When RbTlLiMnH6 (P3m1) is calculated with PBEsol (remark: another spin order may be lower), the total magnetic moment is 2.0 μB per formula unit. We ran r2SCAN on SnNb2O6 (C2/c) and found that its total magnetic moment is 0.00 μB per formula unit. When Al2YLuO6 (Pmn21) is calculated with r2SCAN, the total magnetic moment is 0.00 μB per formula unit. When TlZrSe2 (P-3m1) is calculated with r²SCAN+rVV10, the total magnetic moment is 0.00 μB per formula unit. When Hf3Lu4S12 (P-3) is calculated with r²SCAN+D4, the total magnetic moment is 0.00 μB per formula unit. We ran r²SCAN0 on LuCs3Br6 (R-3) and found that its total magnetic moment is 0.00 μB per formula unit. When Bi4Ag3La3 (I-43d) is calculated with PBE, the total magnetic moment is 0.00 μB per formula unit. When FeNi2Ir (I-4m2) is calculated with r2SCAN, the total magnetic moment is 0.00 μB per formula unit. When PbPdEu (Pnma) is calculated with PBE, the total magnetic moment is 7.0 μB per formula unit. We ran PBEsol on AlFeCo2 (P4/mmm) and found that its total magnetic moment is 5.04 μB per formula unit. We ran vdW-DF2 on MnCo2Fe3 (P-3m1) and found that its total magnetic moment is 13.23 μB per formula unit. When RhFeF6 (R-3) is calculated with HSE06, the total magnetic moment is 5.00 μB per formula unit. When NaMn2FeO6 (C2/m) is calculated with r²SCAN+U (remark: the magnetic order is undecided), the total magnetic moment is 1.0 μB per formula unit. When Ga9Rh2 (Pc) is calculated with r2SCAN, the total magnetic moment is 0.00 μB per formula unit. We ran r2SCAN on Co3ScB (Pm-3m) (remark: the magnetic order is undecided) and found that its total magnetic moment is 1.11 μB per formula unit. We ran LDA on FeI4 (Cmmm) and found that its total magnetic moment is 0.00 μB per formula unit. When Ni4Pt2Mn2Fe (Immm) is calculated with PBEsol+SOC (remark: not the ground state), the total magnetic moment is 10.01 μB per formula unit. When MnMgSr2O5 (Amm2) is calculated with r²SCAN+U, the total magnetic moment is 0.00 μB per formula unit. When TaNI (Pmmn) is calculated with r²SCAN+rVV10, the total magnetic moment is 0.00 μB per formula unit. We ran r2SCAN on ReNaN2 (P63/mmc) and found that its total magnetic moment is 0.00 μB per formula unit. When VMg4O5 (I4/m) is calculated with r²SCAN+U+rVV10, the total magnetic moment is 0.00 μB per formula unit. We ran r2SCAN on PtCo2Zr5 (I4/mcm) and found that its total magnetic moment is 0.00 μB per formula unit. We ran r2SCAN on Al9Re8Ge7 (P4mm) and found that its total magnetic moment is 0.00 μB per formula unit. We ran r2SCAN on Pr2C2Te (C2/c) (remark: 4f moments left out) and found that its total magnetic moment is 0.00 μB per formula unit.